Calculated properties

## BaSr₃In₄N₄ in I4mm
r2SCAN+SOC results
cell volume: 519.4 Å³
number of atoms in the cell: 24

## MnP-type IrSi
PBEsol results
cell volume: 112.3 Å³
number of atoms in the cell: 8

## Sc₂Cu₄Al₅Ga in Cmmm
r2SCAN+SOC results
cell volume: 371.9 Å³
number of formula units Z: 2

## Pt₂MnGa in Fm3̄m
SevenNet-0 (machine-learned potential) results
cell volume: 241.5 Å³
number of atoms in the cell: 16
volume per atom: 15.10 Å³

## HfPb₂GeO₈ in Immm
PET-MAD-S 1.6+D3(BJ) (machine-learned potential) results
cell volume (24 atoms): 297.3 Å³

## Nb2Mn4Ga3C3 in C2/m
r²SCAN results
cell volume (Z = 2): 289.7 Å³

## K₂LiCaAu in P2₁/m
r²SCAN results
cell volume: 2509 Å³
number of atoms in the cell: 60

## Ba2UP2O10 in C2/m
HSE06 results
cell volume (Z = 2): 476.8 Å³
volume per atom: 15.89 Å³

## FeMn₃B₂ in Fmm2
PBEsol results
cell volume (Z = 4): 202.5 Å³

## Mn₂Co₅Sn in Amm2
r²SCAN results
cell volume: 201.0 Å³
number of atoms in the cell: 16
volume per atom: 12.56 Å³

## TaSi₂C₃ in P3m1
HSE06 results
cell volume (6 atoms): 69.48 Å³
volume per atom: 11.58 Å³

## Zr₂SiGeTeSe in Pmm2
SG4 results
remark: doubtful: it relaxed to a cell whose proportions differ from the given one's by over 8%
cell volume: 117.3 Å³
number of formula units Z: 1

## SrAs₂Se₂S₂ in P1
MS-PBEl results
cell volume: 210.5 Å³
number of formula units Z: 1

## Ca₃ZnO₄ in Cmmm
rigid-ion Morse (force field) results
cell volume: 201.2 Å³
number of atoms in the cell: 16
volume per atom: 12.57 Å³

## Cd₂HgZn₃S₆ in P3m1
PBEsol results
cell volume: 263.7 Å³
number of atoms in the cell: 12

## NaCuMnTe₂ in P3m1
r2SCAN+rVV10 results
cell volume (Z = 1): 124.2 Å³

## TaV₂Si₆ in C222
PBEsol results
cell volume: 236.7 Å³
number of atoms in the cell: 18
volume per atom: 13.15 Å³

## Na2SrTa2Te7 in I4/mmm
PBEsol results
cell volume: 819.7 Å³
number of formula units Z: 2

## Lu2ScInN4 in I-4m2
r²SCAN results
cell volume (16 atoms): 204.9 Å³
volume per atom: 12.81 Å³

## AuTlS₂ in P4/mbm
HSE06 results
cell volume: 206.7 Å³
number of atoms in the cell: 8

## Hf3Nb2C5 in R-3m
r²SCAN results
cell volume (hexagonal axes): 358.4 Å³
number of formula units Z: 3

## In₂AlN₃ in P3m1
PBE results
cell volume: 170.3 Å³
number of formula units Z: 2
volume per atom: 14.19 Å³

## AgAtCl₅ in P1̄
r2SCAN+rVV10 results
cell volume (Z = 2): 462.7 Å³
volume per atom: 33.05 Å³

## VCo₁₅Ni₄ in P4/mmm
r²SCAN results
cell volume (Z = 1): 215.6 Å³

## Zr₈Cr in I4/mmm
HSE06 results
cell volume (18 atoms): 395.4 Å³

## Ba2Se5S in C2
PBEsol results
cell volume: 482.7 Å³
number of formula units Z: 2
volume per atom: 30.17 Å³

## Ca₅CdO₆ in Cm
PET-OMAD-S (machine-learned potential) results
cell volume: 381.3 Å³
number of formula units Z: 2

## BaPbF₆ in R3̄
r2SCAN+rVV10 results
cell volume (hexagonal axes, Z = 3): 350.4 Å³

## Li2CoSn3O8 in R-3m
r²SCAN results
cell volume (hexagonal axes, 42 atoms): 502.7 Å³

## Mg₂Cd₅HgS₈ in Fmm2
PET-MAD-S 1.6 (machine-learned potential) results
cell volume: 1584 Å³
number of atoms in the cell: 64

## Cu₃Si in Pmmn
PBEsol results
cell volume (Z = 2): 93.35 Å³
volume per atom: 11.67 Å³

## NbMoSe₄ in P3̄m1
LDA results
cell volume: 241.9 Å³
number of formula units Z: 2